First-principles data

- vanadyl arsenate (P4/n, tetragonal), temperature: 300: r2SCAN+rVV10 phonon thermal conductivity κ_ph in the direction where it is highest, from the Boltzmann equation with r2SCAN at 300 K 11.59 W/m-K, r2SCAN-BTE orientationally averaged lattice thermal conductivity at 300 K in the isotopically pure limit 9.13 W/m-K, r2SCAN BTE 4ph share of heat-carrying phonon scattering at T = 300 K 5.2 %, r2SCAN BTE mean free path Λ_50 at 50% thermal conductivity accumulation at 300 K 36.4 nm, lattice thermal conductivity along the a axis at 300 K from the Boltzmann transport equation with r2SCAN 11.59 W/m-K, κ_L along b at 300 K (r2SCAN, phonon BTE) 11.59 W/m-K
- Ag2CdGeS4 (Pmn21): DFT-r2SCAN phonon thermal conductivity κ_ph in the direction where it is highest, from the Boltzmann equation with r2SCAN at 300 K 0.81 W/m-K
- hafnium dioxide (Pbca, orthorhombic), temperature: 300: DFT-r2SCAN phonon thermal conductivity κ_ph in the direction where it is highest, from the Boltzmann equation with r2SCAN at 300 K 11.66 W/m-K, r2SCAN-BTE orientationally averaged lattice thermal conductivity at 300 K in the isotopically pure limit 10.86 W/m-K, r2SCAN BTE 4ph share of heat-carrying phonon scattering at T = 300 K 3.4 %, r2SCAN BTE mean free path Λ_50 at 50% thermal conductivity accumulation at 300 K 41.8 nm, lattice thermal conductivity along the a axis at 300 K from the Boltzmann transport equation with r2SCAN 9.90 W/m-K, κ_L along b at 300 K (r2SCAN, phonon BTE) 11.66 W/m-K; vs experimental value: HfO2 (monoclinic, P21/c): thermal conductivity 1.14 W/(m K)
- Li2Ti3O7 (P21/m): DFT-r2SCAN phonon thermal conductivity κ_ph in the direction where it is highest, from the Boltzmann equation with r2SCAN at 300 K 6.85 W/m-K